r²SCAN gives WPd3 intermetallic in Fmmm, No. 69 a cell length a of 5.448 Å, a unit-cell parameter b of 5.454 Å, a unit-cell edge length c of 7.990 Å, a volumetric mass density of 14.07 g/cm3, an average nearest-neighbour interatomic distance of 2.724 Å and an average distance between Pd and its 12 nearest neighbours of 2.759 Å.
r²SCAN predicts that CoAuIn intermetallic in Imma, No. 74 has a cell length a of 5.480 Å, a unit-cell parameter b of 6.814 Å, a unit-cell edge length c of 6.106 Å, a volumetric mass density of 10.80 g/cm3, an average nearest-neighbour interatomic distance of 2.666 Å and an average distance between Co and its 10 nearest neighbours of 2.681 Å.
HSEsol gives YVO4 in I41/amd a cell length a of 7.066 Å and a unit-cell edge length c of 6.214 Å. As measured, it has a = 7.133, c = 6.291 Å (zircon, single crystal).
r²SCAN gives Hf3Se4 (hafnium selenide) in P-1, No. 2 a cell length a of 3.625 Å, a unit-cell parameter b of 6.660 Å, a unit-cell edge length c of 7.336 Å, a volumetric mass density of 9.257 g/cm3, an average nearest-neighbour interatomic distance of 2.669 Å and an average distance between Hf and its 6 nearest neighbours of 2.723 Å.
r²SCAN predicts that Ni7GeSb2P2 in I4/mmm has a cell length a of 3.571 Å and a unit-cell edge length c of 27.20 Å.
GGA-PBEsol gives SnTiGe2Te2 in P4mm, No. 99 (-1.2% axial strain in the [001] direction) a cell length a of 3.849 Å, a unit-cell edge length c of 8.813 Å, a volumetric mass density of 7.212 g/cm3, an average nearest-neighbour interatomic distance of 2.849 Å, a min. Sn–1NN distance of 2.999 Å and a maximum first-shell Sn–neighbour separation r_max of 3.108 Å.
revPBE+D3 gives Ruddlesden-Popper Sr2TiO4 in I4/mmm, No. 139 a cell length a of 3.890 Å and a unit-cell edge length c of 12.576 Å. Measurements on it find a = 3.88, c = 12.6 Å (K2NiF4 type, X-ray diffraction).